Computed values

Bi2PN (C2); r2SCAN+rVV10; magnetic moment per formula unit 0.00 μB
MnCuTe2 (P4/mmm); PBEsol (remark: another spin order may be lower); net magnetic moment per formula unit 4.08 μB
Mg13AlTe7Se7 (R3); HSEsol; net magnetic moment 0.00 μB/formula unit
V4FeZn (P4/mmm); PBEsol; total spin moment 0.09 μB/formula unit
Cs2OsBr5Cl (I4mm); r2SCAN+rVV10; total spin moment 0.00 μB/formula unit
orthorhombic cesium lead tribromide; r2SCAN+rVV10; total magnetic moment 0.00 μB/formula unit
Fe2O3 (iron sesquioxide) (Cmc2_1); r2SCAN+U; total spin moment 0.00 μB per formula unit
Ba2Zn2Sb2O (P6_3/mmc); r2SCAN; total spin moment per formula unit 0.00 μB
Sr2K2NiO2S2 (I4/mmm); r2SCAN (remark: another spin order may be lower); total spin moment per formula unit 1.89 μB
HgIn2SiTe4 (I-42m); HSE06; total magnetic moment 0.00 μB/formula unit
ZrTi4Co (P4/mmm); r2SCAN+rVV10; total spin moment 0.40 μB per formula unit
LiFe2P2O8 (Cm); PBE+U; net magnetic moment per formula unit 0.00 μB
Zn3Al2GeSe8 (P-4); r2SCAN+rVV10; magnetic moment per formula unit 0.00 μB
Cs2HfO3 (Cmcm); r2SCAN+rVV10; net moment 0.00 μB per formula unit
CaMg30CrO32 (P4/mmm); r2SCAN+U; net magnetic moment per formula unit 4.00 μB
V5Te4 (I4/m); GAM; total magnetic moment 0.46 μB/formula unit
(PH4)(HF2) (P-42_1m); r2SCAN; magnetic moment 0.00 μB per formula unit
AcTa2O6 (P4/mmm); r2SCAN+rVV10; magnetic moment 0.00 μB per formula unit
YPd2Bi (Fm-3m); r2SCAN; magnetic moment 0.00 μB per formula unit
Y2NiRu (P4/mmm); r2SCAN; magnetic moment per formula unit 0.00 μB
NaTlNpBr6 (P-31c); r2SCAN+U; total spin moment per formula unit 3.00 μB
Sr2Cu3Ga (P6/mmm); r2SCAN; magnetic moment per formula unit 0.00 μB
ThCr2Si2-type LuIr2Si2 (I4/mmm); PBE; total spin moment per formula unit 0.00 μB
Ta2O5 (I41/amd); r2SCAN+rVV10; net moment 0.00 μB/formula unit